Computed values

Crystal & Symmetry & Case & Method & Remark & Result \\
\hline
monoclinic CaSb$_2$O$_4$ & C2/m, monoclinic & CB electrons & r2SCAN + spin-orbit coupling & - & 600 K Seebeck coefficient when doped to 1e+18 carriers per cubic centimeter -686 μV K⁻¹; 600 K Seebeck coefficient when doped to 1e+19 carriers per cubic centimeter -488 μV K⁻¹; 600 K Seebeck coefficient when doped to 1e+20 carriers per cubic centimeter -294 μV K⁻¹; 600 K Seebeck coefficient when doped to 1e+21 carriers per cubic centimeter -133 μV K⁻¹ \\
monoclinic ordered SnSe$_{0.5}$S$_{1.5}$ & Cm, monoclinic & CB electrons & HSE06 + spin-orbit coupling & - & 600 K Seebeck coefficient when doped to 1e+18 carriers per cubic centimeter -632 μV K⁻¹; 600 K Seebeck coefficient when doped to 1e+19 carriers per cubic centimeter -434 μV K⁻¹; 600 K Seebeck coefficient when doped to 1e+20 carriers per cubic centimeter -242 μV K⁻¹; 600 K Seebeck coefficient when doped to 1e+21 carriers per cubic centimeter -85 μV K⁻¹ \\
hexagonal AlRhO$_3$ & P6$_3$/mmc, hexagonal & p-type transport & HSE06 + spin-orbit coupling & The holes are so heavy that they may hop rather than move in bands, which the calculation assumes & 600 K Seebeck coefficient when doped to 1e+18 carriers per cubic centimeter 900 μV K⁻¹; 600 K Seebeck coefficient when doped to 1e+19 carriers per cubic centimeter 702 μV K⁻¹; 600 K Seebeck coefficient when doped to 1e+20 carriers per cubic centimeter 503 μV K⁻¹; 600 K Seebeck coefficient when doped to 1e+21 carriers per cubic centimeter 305 μV K⁻¹ \\
monoclinic ZnWO$_4$ & P2/c, monoclinic & p-type transport & HSE06 + spin-orbit coupling & - & 600 K Seebeck coefficient when doped to 1e+18 carriers per cubic centimeter 812 μV K⁻¹; 600 K Seebeck coefficient when doped to 1e+19 carriers per cubic centimeter 614 μV K⁻¹; 600 K Seebeck coefficient when doped to 1e+20 carriers per cubic centimeter 416 μV K⁻¹; 600 K Seebeck coefficient when doped to 1e+21 carriers per cubic centimeter 219 μV K⁻¹ \\
monoclinic Sr$_3$Al$_2$P$_4$ & C2/c, monoclinic & p-type transport & HSE06 + spin-orbit coupling & - & 600 K Seebeck coefficient when doped to 1e+18 carriers per cubic centimeter 525 μV K⁻¹; 600 K Seebeck coefficient when doped to 1e+19 carriers per cubic centimeter 330 μV K⁻¹; 600 K Seebeck coefficient when doped to 1e+20 carriers per cubic centimeter 152 μV K⁻¹; 600 K Seebeck coefficient when doped to 1e+21 carriers per cubic centimeter 40 μV K⁻¹ \\
triclinic Ba$_2$YGaS$_5$ & P$\bar{1}$, triclinic & CB electrons & HSE06 + spin-orbit coupling & - & 600 K Seebeck coefficient when doped to 1e+18 carriers per cubic centimeter -524 μV K⁻¹; 600 K Seebeck coefficient when doped to 1e+19 carriers per cubic centimeter -328 μV K⁻¹; 600 K Seebeck coefficient when doped to 1e+20 carriers per cubic centimeter -148 μV K⁻¹ \\
monoclinic CuP$_2$ & P2$_1$/c, monoclinic & p-type transport & HSE06 + spin-orbit coupling & - & 600 K Seebeck coefficient when doped to 1e+18 carriers per cubic centimeter 677 μV K⁻¹; 600 K Seebeck coefficient when doped to 1e+19 carriers per cubic centimeter 479 μV K⁻¹; 600 K Seebeck coefficient when doped to 1e+20 carriers per cubic centimeter 284 μV K⁻¹; 600 K Seebeck coefficient when doped to 1e+21 carriers per cubic centimeter 111 μV K⁻¹ \\
monoclinic ordered AgIn$_{0.5}$Ga$_{0.5}$TeSe & C2, monoclinic & p-type transport & r2SCAN + spin-orbit coupling & The undoped crystal's own electrons and holes change the coefficient by 10 μV/K or more up to 10¹⁸ per cm³ at 600 K and up to 10¹⁹ at 900 K, and the second set's often at heavier doping and lower temperature too. Those values, of which some even have their sign reversed, hang on the gap, and on giving electrons and holes the same relaxation time. r2SCAN usually makes a gap too narrow. HSE06 gives these bands a gap of 0.99 eV & 600 K Seebeck coefficient when doped to 1e+18 carriers per cubic centimeter 564 μV K⁻¹; 600 K Seebeck coefficient when doped to 1e+19 carriers per cubic centimeter 395 μV K⁻¹; 600 K Seebeck coefficient when doped to 1e+20 carriers per cubic centimeter 214 μV K⁻¹; 600 K Seebeck coefficient when doped to 1e+21 carriers per cubic centimeter 85 μV K⁻¹ \\